Computed values

2H-MoSe2 (P63/mmc) was studied in BLYP (remark: it relaxed far from the starting structure), where its static k value equals 7.5. As measured, MoSe2 (P63/mmc) has a static permittivity of 20 (in the basal plane). Sn7TiO16 (Immm, orthorhombic) was studied in r²SCAN, where its static k value equals 15.7. BiCa4Te2Br (I4/mmm, tetragonal) was studied in GAM (remark: doubtful), where its static k value equals 18.8. Within r²SCAN, Sn2ZrBa3O9 (P-3m1, trigonal) is found to have a static k value of 22.0. UCs2O4 (I4/mmm, tetragonal) (+2.25% biaxial strain in the (001) plane) was studied in r2SCAN+D3(BJ), where its static k value equals 14.3. Within GGA-PBEsol, TiCu2BaS3Se (P1, triclinic) (remark: doubtful) is found to have a static k value of 13.5. Within r²SCAN, Al2BaO4 (C2, monoclinic) (-2.4% uniaxial strain along [001]) is found to have a static k value of 11.8. Ag4TeS7 (P1, triclinic) (+3.6% biaxial strain in the (001) plane) was studied in r²SCAN, where its static k value equals 11.6. K2HOCl (P21/m, monoclinic) (+2% uniaxial strain along [001], other dimensions held) was studied in r²SCAN, where its static k value equals 6.1. Within r2SCAN+D3(BJ)-ATM, Ga3AlO6 (R-3) is found to have a static k value of 13.4. Within r2SCAN+U and HSE06, CaMg14CrO16 (Pmmm) is found to have a static k value of 11.3. Within r²SCAN, Ge3O4 (P42/mbc, tetragonal) is found to have a static k value of 14.5. Cd2MgBe3Se6 (C2, monoclinic) was studied in GGA-PBEsol, where its static k value equals 9.4. Within r²SCAN, K3TcO2C4N4 (P-1, triclinic) is found to have a static k value of 5.2. Within r2SCAN+D4, KRbH2Cl4 (I422, tetragonal) is found to have a static k value of 8.1. Within r2SCANh, MoBi14O24 (P1, triclinic) is found to have a static k value of 23.4. BeCu2Br2Cl2 (Fmm2) was studied in r²SCAN, where its static k value equals 5.7. Within r2SCAN and r2SCAN+rVV10, CuBiO2 (P21/m, monoclinic) is found to have a static k value of 25.4. Within r²SCAN, MgZnS2 (Cm) is found to have a static k value of 7.4. Within r²SCAN, SrAl2Te4 (P4/nbm) is found to have a static k value of 10.4. Cd4SeS3 (R3m, rhombohedral) was studied in r2SCAN and r2SCAN+rVV10, where its static k value equals 9.2. PdLi2F6 (P42/mnm, tetragonal) was studied in r2SCAN0, where its static k value equals 6.0. Within r2SCAN and HSE06, α-CuNaPO4 is found to have a static k value of 6.7. PtSbAs (P213, cubic) was studied in r²SCAN, where its static k value equals 33.1.